First-principles data

compound & space group & case & theory & result \\
\hline
PtOsP$_8$F$_{24}$ & R3m & - & HSE06+D3 & calculated band gap including spin-orbit coupling 2.16 eV; crystal density 3.33 g/cm³; energy above the convex hull of competing phases 98 meV atom⁻¹ \\
LaPtCuGe$_2$ & I$\bar{4}$m2 & - & r2SCAN meta-GGA & calculated band gap including spin-orbit coupling 0.00 eV \\
SrTa$_3$Se$_6$ & P6$_3$/mcm & - & HSE06 hybrid DFT & calculated band gap including spin-orbit coupling 0.00 eV \\
YMg$_2$Au$_2$ & P2$_1$/m & - & r2SCAN meta-GGA & calculated band gap including spin-orbit coupling 0.00 eV \\
CdSiP$_{1.5}$As$_{0.5}$ & I$\bar{4}$2d & random solid solution & HSE06 hybrid DFT & calculated band gap including spin-orbit coupling 1.88 eV \\
PbCeN & P4/nmm & - & HSE06 hybrid DFT & calculated band gap including spin-orbit coupling 0.00 eV \\
Sr$_2$Sn$_2$N & P2$_1$/m & - & HSE06 hybrid DFT & calculated band gap including spin-orbit coupling 0.00 eV \\
YPtP & P$\bar{6}$m2 & - & r2SCAN meta-GGA & calculated band gap including spin-orbit coupling 0.00 eV \\
Y$_3$Pt$_7$Si$_4$ & C2/m & - & r2SCAN meta-GGA & calculated band gap including spin-orbit coupling 0.00 eV \\
La6Sb2PTe3 & C2/m & - & r²SCAN+rVV10 & calculated band gap including spin-orbit coupling 0.00 eV \\
Ac2Au4ZnSi3 & P-4m2 & - & r2SCAN meta-GGA & calculated band gap including spin-orbit coupling 0.00 eV \\
Ba$_2$AuO$_4$ & I4/mmm & - & r2SCAN meta-GGA & calculated band gap including spin-orbit coupling 0.00 eV \\
Tl$_2$Zr$_3$S$_6$ & C2/m & - & HSE06 hybrid DFT & calculated band gap including spin-orbit coupling 0.00 eV \\
Fe2CoRuSb8 & P2/m & - & r2SCAN meta-GGA & calculated band gap including spin-orbit coupling 0.00 eV \\
HfPtAg & P4/nmm & - & r2SCAN meta-GGA & calculated band gap including spin-orbit coupling 0.00 eV \\
In$_{0.5}$Sc$_{0.5}$NbO$_4$ & P2/c & random solid solution & HSE06 hybrid DFT & calculated band gap including spin-orbit coupling 4.99 eV; calculated E$_g$ (direct) 5.20 eV; calculated bandgap bowing coefficient b 0.90 eV \\